DFT results

Task: estimate the DFT (r2SCAN) result for ScFe₄Ge₆ (space group Fmm2).
Answer: net spin moment 0.00 μB/atom

Q: What does DFT (r2SCAN) give for Na3Zn2RhO6 (space group C2/m)?
A: The net spin moment is 0.00 μB/atom.

Q: What does r2SCAN+U give for CsBaPuO₄ (space group I4mm)?
A: The net spin moment is 0.00 μB/atom.

Q: What does DFT (r2SCAN) give for TiHg₂Cd (space group P4/mmm)?
A: The net spin moment is 0.39 μB/atom.

Task: estimate the DFT (r2SCAN) result for Ta₅Re₄Ni (space group P4/m).
Answer: net spin moment 0.00 μB/atom

Task: estimate the r2SCAN+U result for Chinese purple (BaCuSi₂O₆) (space group I4₁/acd).
Answer: net spin moment 0.00 μB/atom

Task: estimate the r2SCAN+rVV10 result for Ba₁₀Bi₄O₃ (space group I4/mmm).
Answer: net spin moment 0.00 μB/atom

Q: What does r2SCAN+rVV10 give for Cs3CoO2 (space group Pnma)?
A: The net spin moment is 0.00 μB/atom.

Task: estimate the r2SCAN+rVV10 result for RbEuAsS₃ (space group P2₁/c).
Answer: net spin moment 1.17 μB/atom

Task: estimate the r2SCAN+rVV10 result for Sn₃(PO₄)P (space group P3).
Answer: net spin moment 0.00 μB/atom

Q: What does DFT (r2SCAN) give for Zr₃Co (space group Cmcm)?
A: The net spin moment is 0.00 μB/atom.

Q: What does DFT (r2SCAN) give for ordered Co₄Si₀.₅Ge₀.₅ (space group P4/m)?
A: The net spin moment is 1.31 μB/atom.

Q: What does hybrid DFT (HSE06) give for calcite-type aluminum orthoborate?
A: The net spin moment is 0.00 μB/atom.

Task: estimate the DFT (r2SCAN) result for MnCo₅Ge₃ (space group P6₃/mcm) (remark: the magnetic order is undecided).
Answer: net spin moment 0.58 μB/atom

Task: estimate the DFT (r2SCAN) result for La₃Sc₂Sn₃ (space group P6₃/mcm).
Answer: net spin moment 0.35 μB/atom

Q: What does r2SCAN+U+rVV10 give for V2O2(OH)3 (space group Cm)?
A: The net spin moment is 0.00 μB/atom.

Q: What does r2SCAN+U give for EuCrGeO5 (space group Pbam)?
A: The net spin moment is 0.00 μB/atom.

Task: estimate the hybrid DFT (HSE06) result for Pd₄Ni (space group I4/mmm).
Answer: net spin moment 0.50 μB/atom

Task: estimate the DFT (r2SCAN) result for SrMnAs₂ (space group P4/nmm).
Answer: net spin moment 0.00 μB/atom

Task: estimate the DFT (r2SCAN) result for Ti₃Ru₄Sb₂ (space group R3m).
Answer: net spin moment 0.00 μB/atom

Task: estimate the DFT (r2SCAN) result for Co11Si5 (space group Pm-3m).
Answer: net spin moment 0.86 μB/atom

Task: estimate the DFT (r2SCAN) result for Li₂MnSiS₄ (space group Pna2₁).
Answer: net spin moment 0.00 μB/atom

Q: What does DFT (r2SCAN) give for CaGa₃N₃ (space group R3m)?
A: The net spin moment is 0.00 μB/atom.

Task: estimate the DFT (r2SCAN) result for Ba₄Rh₃O₁₀ (space group P2₁/c).
Answer: net spin moment 0.18 μB/atom